Task: estimate the PBE result for monoclinic NiPd (C2/m, no. 12).
Answer: DOS within ~0.2 eV of E_F 1.531 states/eV per atom, mean Fermi velocity ⟨v_F⟩ 2.335 10⁵ m/s, spin polarization near the Fermi level -78.97 % and highest spin magnetic moment among all atomic sites 0.849 μB

Task: estimate the linear response in PBEsol result for hexagonal InNaPb6 (P-6m2, no. 187).
Answer: λ 1.01

Q: What does r2SCAN give for Sr2AuTaO6 (I4/m) (remark: without LO-TO splitting)?
A: The maximum zone-center phonon frequency (no LO-TO splitting) is 843 cm-1.

Q: What does r²SCAN+rVV10 give for orthorhombic Br3CsNa2 (Immm, no. 71)?
A: The density is 3.47 g/cc, the energy relative to the most stable decomposition products is 35 meV per atom and the cohesive energy of the solid is 3.10 eV atom⁻¹.

Q: What does r²SCAN+rVV10 give for BiAu3I6 (P312)?
A: The density is 7.00 g/cc, the energy relative to the most stable decomposition products is 37 meV per atom and the cohesive energy of the solid is 2.46 eV atom⁻¹.

Q: What does r2SCAN give for tetragonal CaF6Pb2 (I4/mmm, no. 139)?
A: The magnetization M is 0.0 Bohr magnetons per atom.

Task: estimate the PBEsol result for Cs3RbPd2C4 (Cm).
Answer: transverse elastic wave velocity in the polycrystal 1.730 km/s and Debye temperature (elastic) 190.6 K

Q: What does r2SCAN give for tetragonal IrPaSi3 (I4mm, no. 107)?
A: The largest atom-resolved magnetic moment is 0.53 μB, the J_s is 0.09 T, the absolute value of the spin polarization at E_F is 22 % and the FM stabilisation energy against the most favourable competing order is 10 meV per magnetic atom.